DFT results

formula  space group  method  result
Gd2CI2  P-3m1  r2SCAN+rVV10  average partial charge on gadolinium by Bader partitioning 1.73 e; average partial charge on carbon by Bader partitioning -2.15 e; average partial charge on iodine by Bader partitioning -0.65 e
Hf2CoRhBi2  Pm  DFT (r2SCAN)  average partial charge on hafnium by Bader partitioning 1.58 e; average partial charge on cobalt by Bader partitioning -0.97 e; average partial charge on rhodium by Bader partitioning -1.38 e; average partial charge on bismuth by Bader partitioning -0.40 e
Ag3MnBr7  Cm  r2SCAN+U+rVV10  average partial charge on silver by Bader partitioning 0.60 e; average partial charge on manganese by Bader partitioning 1.37 e; average partial charge on bromine by Bader partitioning -0.45 e
La4YAg5  P4/mmm  DFT (r2SCAN)  average partial charge on lanthanum by Bader partitioning 1.31 e; average partial charge on yttrium by Bader partitioning 1.60 e; average partial charge on silver by Bader partitioning -1.37 e
BaSrIrO4  I4mm  DFT (r2SCAN)  average partial charge on barium by Bader partitioning 1.54 e; average partial charge on strontium by Bader partitioning 1.61 e; average partial charge on iridium by Bader partitioning 1.73 e; average partial charge on oxygen by Bader partitioning -1.22 e
Y2NbFeSi2  P-4m2  DFT (r2SCAN)  average partial charge on yttrium by Bader partitioning 1.48 e; average partial charge on niobium by Bader partitioning 0.72 e; average partial charge on iron by Bader partitioning -0.14 e; average partial charge on silicon by Bader partitioning -1.76 e
YScNi2Si4  Amm2  DFT (r2SCAN)  average partial charge on yttrium by Bader partitioning 1.68 e; average partial charge on scandium by Bader partitioning 1.61 e; average partial charge on nickel by Bader partitioning -1.11 e; average partial charge on silicon by Bader partitioning -0.27 e
CsAgCl3  I4/mmm  r2SCAN+rVV10  average partial charge on cesium by Bader partitioning 0.87 e; average partial charge on silver by Bader partitioning 0.83 e; average partial charge on chlorine by Bader partitioning -0.57 e